Compound & Symmetry & Functional & Result \\
\hline
CsRbKAuPb3Sn & Pc & r²SCAN+rVV10 & cell volume (16 atoms) 624.3 Å³ \\
NaCaAlSi$_2$O$_7$ & Cmm2 & r²SCAN & volume of the unit cell 586.6 Å³; number of formula units Z 4; volume per atom 12.22 Å³ \\